{"compound": "Ca2AgIn8", "space_group": "P4/mmm, #123", "method": "DFT (r2SCAN)", "L*": 91, "CIELAB a* (+ red, − green)": 0.00, "b*": 1, "colour coordinate C* (CIELAB)": 1}
{"compound": "YPt8Ag3", "space_group": "R3m, #160", "method": "DFT (r2SCAN)", "L*": 82, "CIELAB a* (+ red, − green)": -2, "b*": 5, "colour coordinate C* (CIELAB)": 5}
{"compound": "V2RhIr3", "space_group": "Cmmm, #65", "method": "DFT (r2SCAN)", "L*": 86, "CIELAB a* (+ red, − green)": 0.00, "b*": -1, "colour coordinate C* (CIELAB)": 1}
{"compound": "Pt6CuGa", "space_group": "P4/mmm, #123", "method": "DFT (r2SCAN)", "L*": 84, "CIELAB a* (+ red, − green)": -1, "b*": 4, "colour coordinate C* (CIELAB)": 4}